Calculated properties

We ran PBEsol+DMFT on Ti₂Sn₃S₁₀ (No. 164) (using the Hf₂Sn₃S₁₀ cell parameters) and found that its largest lasting moment of a d shell in the paramagnet is 0.000 μB and its largest instantaneous moment of a d shell is 1.407 μB.
We ran DFT-r2SCAN on YCo12B6 (R-3m) and found that its shear modulus is 117 GPa, its Young's modulus is 297 GPa, its Poisson ratio is 0.27, its density is 7.71 g/cm³, its hydrostatic bulk modulus is 214 GPa and its universal anisotropy index is 0.24.
We ran r2SCAN+rVV10 on ordered TiSe₁.₅S₀.₅ (No. 164) and found that its exfoliation energy is 21.4 meV/Å², its exfoliation energy is 76 meV/atom, its layer work function is 5.56 eV, its layer thickness between outermost nuclei is 3.09 Å and its layer strain when freed is 0.0 %.
We ran DFT-r2SCAN on Ca2NiIr3Ge4 (P-4m2) (remark: metallic, and in good metals electrons carry most of the heat) and found that its bulk over shear modulus is 4.38, its longitudinal sound speed is 4.29 km/s, its transverse sound speed is 1.79 km/s, its mean sound speed is 2.03 km/s, its Debye temperature is 232 K and its minimum lattice thermal conductivity is 0.65 W/(m K).
We ran r2SCAN+rVV10 on C₁₆H₁₈NPS₂ (No. 2) and found that its energy above hull is 148 meV/atom, its cohesive energy is 4.79 eV/atom and its density is 1.36 g/cm³.
When BiTa₇O₁₉ (No. 182) is calculated with DFT-r2SCAN, the hole Frohlich coupling is 4.09, the hole polaron binding is 337 meV and the mean longitudinal polar phonon is 77 meV.
When C₆H₁₀Br₂Cl₂CuN₈ (No. 14) is calculated with r2SCAN+rVV10, the mean Bader basin volume (Cu) is 11.3 Å³, the mean Bader basin volume (C) is 8.1 Å³, the mean Bader basin volume (N) is 12.0 Å³, the mean Bader basin volume (H) is 5.4 Å³, the mean Bader basin volume (Br) is 33.4 Å³ and the mean Bader basin volume (Cl) is 29.0 Å³.
We ran DFT-r2SCAN on the (001) surface of AgCu₂MnSe₄ (No. 121) (terminated by a half-occupied layer of Cu, with 2 Se beneath) and found that its tensile surface stress averaged over directions is -0.3 N/m.
We ran DFT-r2SCAN on SrAu₂Zn₃ (No. 191) and found that its interband ε2 (0.5 eV) is 95, its interband ε2 (0.75 eV) is 38, its interband ε2 (1 eV) is 24, its interband ε2 (1.25 eV) is 15, its interband ε2 (1.5 eV) is 14 and its interband ε2 (2 eV) is 11.
When YGe₂TaO₈ (No. 119) (+4.5% [001] uniaxial strain) is calculated with DFT (LDA), the calculated smallest direct gap is 3.045 eV.
We ran DFT-r2SCAN on Ti3Fe4Ge2Si2 (Immm) and found that its site moments (Fe) is 2.15 μB and its site moments (Si) is -0.06 μB.
When the (110) surface of Ba₂GeO₂Te₂ (No. 11) (slab thickness = 9.3 Å) is calculated with DFT (LDA), the surface electron affinity is 2.52 eV.
We ran DFT-r2SCAN on strontium dialuminate (SrAl₄O₇) (No. 31) and found that its electron Frohlich coupling is 3.84, its electron polaron binding is 165 meV, its electron polaron mass is 1.0 m_e, its hole Frohlich coupling is 14.2 and its mean longitudinal polar phonon is 41 meV.
When ordered Mg₀.₅Cd₀.₂₅Zn₀.₂₅O (No. 166) (uniaxial [0001] strain of +3%, laterally clamped) is calculated with DFT-HSE06, the calculated band gap is 3.16 eV.
When ordered Sn₃AsTe₁.₅Se₀.₅ (No. 12) is calculated with r2SCAN+rVV10, the mean Bader basin volume (Sn) is 23.8 Å³, the mean Bader basin volume (As) is 27.4 Å³, the mean Bader basin volume (Te) is 35.2 Å³ and the mean Bader basin volume (Se) is 29.2 Å³.
We ran DFT-HSE06 on CaP₄O₁₁ (No. 14) and found that its calculated least direct gap is 7.44 eV and its calculated band gap with spin-orbit coupling is 7.42 eV.
When Nb₄SnC₂Se (No. 187) is calculated with DFT-r2SCAN, the unscreened plasma energy of free electrons is 4.79 eV, the least unscreened plasma energy over polarisations is 3.40 eV, the lowest plasmon is 20.72 eV, the plasmonic quality −ε1/ε2 at 633 nm is 0.26, the sunlight absorbed by an opaque piece is 40 % and the daylight through a 10 nm film is 27 %.
We ran PBEsol+DMFT on I at the Te position (next to 3 Mo) in MoVS₃Te (No. 156) (25% I doping) and found that its largest lasting moment of a d shell in the paramagnet is 0.765 μB and its largest instantaneous moment of a d shell is 1.970 μB.
When tetragonal PbTiO3 (P4mm) (on the r2SCAN structure) is calculated with DD-RSH-CAM with spin-orbit coupling, the calculated band gap is 3.75 eV.
When Ni at the Ti position in cubic strontium titanate is calculated with r2SCAN with HSE06 band edges (remark: further charges may be stable; The perfect crystal gains by a distortion that a defect or a carrier set off in another calculation, so it is probably unstable at 0 K, and these numbers are for the undistorted form), the transition level above valence band (0/-1) is 1.48 eV, the transition level below conduction band (0/-1) is 1.86 eV, the transition level above valence band (-1/-2) is 1.49 eV and the transition level below conduction band (-1/-2) is 1.85 eV.
We ran r2SCAN+rVV10 on Rb₂CuIrCl₆ (No. 164) and found that its mean Bader charge (Rb) is 0.88 e, its mean Bader charge (Cu) is 0.71 e, its mean Bader charge (Ir) is 0.99 e and its mean Bader charge (Cl) is -0.58 e.
When mobile holes (h⁺) in Tl₂SnF₆ (No. 164) is calculated with HSE06 + spin-orbit coupling, the Seebeck coefficient at 600 K (doping 1e+18 per cm³) is 866 μV/K, the Seebeck coefficient at 600 K (doping 1e+19 per cm³) is 667 μV/K, the Seebeck coefficient at 600 K (doping 1e+20 per cm³) is 469 μV/K and the Seebeck coefficient at 600 K (doping 1e+21 per cm³) is 269 μV/K.
When NiP₂Se₇ (No. 12) is calculated with r2SCAN+rVV10, the formation energy is -0.07 eV per atom.
When Co3CrN4 (I-42m) is calculated with DFT-r2SCAN, the mean Bader charge (Co) is 1.10 e, the mean Bader charge (Cr) is 1.66 e and the mean Bader charge (N) is -1.24 e.
When Zr₁₂In₂BiSb (No. 202) is calculated with MVS, the density of states within about 0.4 eV of the Fermi level is 1.099 states/eV per atom.
When Zr2Co3Ni (R-3m) is calculated with DFT (LDA), the density of states within about 0.2 eV of the Fermi level is 1.256 states/eV per atom.
When Al₅Bi₂As₂Sb (No. 160) is calculated with DFT-HSE06, the mean electron effective mass is 0.08 electron masses.
We ran DFT-PBEsol on Mo2Sn3Ge (Fmm2) and found that its lowest optical phonon at the zone centre (negative if imaginary) is 106.3 cm⁻¹.
When N at the O position (site 3 of 3) in BeV₂O₆ (No. 5) (4.17% N doping) is calculated with r2SCAN+D3(BJ), the calculated widest gap near the Fermi level is 1.485 eV and the calculated gap between filled and empty levels is 1.485 eV.
We ran DFT-HSE06 on F at the Se position in ordered ZnTe₀.₇₅Se₀.₂₅ (No. 215) and found that its transition level above valence band (+1/-1) is 1.55 eV and its transition level below conduction band (+1/-1) is 0.54 eV.
We ran r2SCAN shifted to the HSE06 gap on CeOsP₂ (No. 166) and found that its refractive index at 589 nm (across c) is 4.63 and its refractive index at 589 nm (along c) is 4.15.
We ran r2SCAN+U on K₂NaV₃F₁₂ (No. 148) and found that its energy above hull is 32 meV/atom and its density is 2.91 g/cm³.